Calculated properties

When tetragonal RhAl₂Sc (P4/mmm) is calculated with PET-OMAD-S (machine-learned potential), the unit cell volume is 62.83 Å³ and the number of formula units Z is 1. When orthorhombic NbZr₂Hf₂C₃N₂ (Imm2) is calculated with PET-MAD-S 1.6 (machine-learned potential), the volume of the conventional unit cell is 242.6 Å³ and the number of atoms in the cell is 20. We ran PET-OMat-S (machine-learned potential) on tetragonal Ni₃Co₃FeMn (P4mm) and found that its unit cell volume is 88.69 Å³, its number of atoms in the cell is 8 and its volume per atom is 11.09 Å³. When trigonal Sn₃Ga₉Li₂NaP₁₂ (P3m1) is calculated with r²SCAN+rVV10, the unit-cell volume is 577.0 Å³, the number of formula units Z is 1 and the volume per atom is 21.37 Å³. We ran rVV10 on triclinic Li₄H₁₆PN₃C₄O₁₂ (P1) (remark: doubtful: it relaxed to a cell whose proportions differ from the given one's by over 8%) and found that its unit cell volume (40 atoms) is 363.7 Å³. We ran rVV10 on hexagonal VMo₃S₈ (P6₃/mmc) and found that its volume of the unit cell is 438.3 Å³ and its number of formula units Z is 2. When rhombohedral AlBe₄AsSe₄ (R3m) is calculated with r²SCAN+rVV10, the unit cell volume (hexagonal axes, Z = 3) is 550.2 Å³. When orthorhombic ScCuSrTe₂Se (Cmcm) is calculated with DFT (r2SCAN), the cell volume is 624.0 Å³ and the number of atoms in the cell is 24. We ran PET-OMat-S (machine-learned potential) on hexagonal Ga₂NiLu₃Ge₃ (P6̄2m) and found that its volume of the unit cell is 168.3 Å³ and its number of formula units Z is 1. When KRbAu2 (P4/mmm) is calculated with DFT (r2SCAN), the unit cell volume is 129.1 Å³ and the number of formula units Z is 1. We ran DFT (r2SCAN) on Zr4InN (P2/m) and found that its unit cell volume (Z = 2) is 235.1 Å³. We ran PET-OMat-S+D3(BJ) (machine-learned potential) on InGa5Al2As8 (Cm) and found that its cell volume is 754.1 Å³, its number of formula units Z is 2 and its volume per atom is 23.56 Å³.